Simulation summary

Calculations on Ba3(AsO4)2 (R-3m) with r2SCAN's bands and phonons, by Fröhlich's formula yield a Fröhlich coupling constant α of the more strongly coupled carrier (r2SCAN phonons) of 9.0.